First-principles data

crystal; space group; functional; N(E_F) [per eV per atom]
orthorhombic LaMnGa4 intermetallic; Pmma; r2SCAN; 0.34
Cs2Hg2SnBr4; I4/mmm; r2SCAN+rVV10; 0.030
monoclinic Ca3Pd7Bi4 intermetallic; C2/m; r2SCAN; 0.41
Y4Ga2Si5; P2/m; r2SCAN; 0.25
cubic TbPt4In intermetallic; F-43m; r2SCAN; 0.57
Ni6Cu5Ga; Immm; r2SCAN; 0.62
orthorhombic Ba4Pd3In intermetallic; Pmm2; r2SCAN; 0.57
hexagonal titanium cobalt silicide TiCoSi; P-62m; r2SCAN; 0.39